Computed values

| crystal | system | functional | remark | DOS within ~0.2 eV of E_F [states/eV per atom] |
|---|---|---|---|---|
| orthorhombic PdGe (110) surface | 4.5 Å thick | PBEsol | doubtful: the average over energy may be far from the value at the Fermi level itself, and can even change the other way | 0.466 |